Calculated properties

Au2BaC6CdN6 in P1, No. 1 / r²SCAN / magnetic moment 0.00 μB per formula unit
TlTmTe2 in R-3m / HSEsol (remark: 4f moments left out) / magnetic moment 0.00 μB per formula unit
Fe3O4 in Cc, No. 9 / r2SCAN+U / magnetic moment 0.00 μB per formula unit
C3Hg2Ti5 in R-3m, No. 166 / r²SCAN / magnetic moment 0.00 μB per formula unit
Br8CoK3Na3 in R-3m, No. 166 / r2SCAN+U+rVV10 / magnetic moment 0.00 μB per formula unit
Al2B2Mn3 in Cmmm, No. 65 / r²SCAN / magnetic moment 0.00 μB per formula unit
Fr3IO3Te in P3, No. 143 / r2SCANh / magnetic moment 0.00 μB per formula unit
AlCo6Ta6 in R-3m, No. 166 / r²SCAN (remark: the magnetic order is undecided) / magnetic moment 0.00 μB per formula unit
Ba4Cu3Ge20 in Pm-3n / r²SCAN / magnetic moment 0.00 μB per formula unit
RbKCrO4 in P3m1 / r²SCAN / magnetic moment 0.00 μB per formula unit
C2Y3 in P-3m1, No. 164 / r2SCAN+D4 / magnetic moment 0.00 μB per formula unit
CrF2O in P4/mmm, No. 123 / LAK (remark: not the ground state) / magnetic moment 2.0 μB per formula unit
NiSn2Zr6 in P-62m, No. 189 / r²SCAN / magnetic moment 0.00 μB per formula unit
AsNp2P in P4/mmm, No. 123 / GGA-PBEsol (remark: another spin order may be lower) / magnetic moment 7.72 μB per formula unit
BaIr5OsP2 in P4/mmm, No. 123 / GGA-PBE / magnetic moment 0.00 μB per formula unit
CsLiSe in P4/nmm, No. 129 / r2SCAN+rVV10 / magnetic moment 0.00 μB per formula unit
Ba6Co7F26 in Cm / r2SCAN+U / magnetic moment 3.00 μB per formula unit
Ba2IrH5 in P4/nmm / GGA-PBE / magnetic moment 0.00 μB per formula unit
AgAlIr2Zn6 in R-3m, No. 166 / r2SCAN+rVV10 / magnetic moment 0.00 μB per formula unit
BrClPd in R-3, No. 148 / r2SCAN+rVV10 / magnetic moment 0.00 μB per formula unit
Pt5PbSi in P4/mmm / r²SCAN / magnetic moment 0.00 μB per formula unit
GeHg2S4 in I-4, No. 82 / r2SCAN+rVV10 / magnetic moment 0.00 μB per formula unit
BaPtP in P-6m2 / optB86b-vdW / magnetic moment 0.00 μB per formula unit
BCrV in Cmcm, No. 63 / r²SCAN / magnetic moment 0.00 μB per formula unit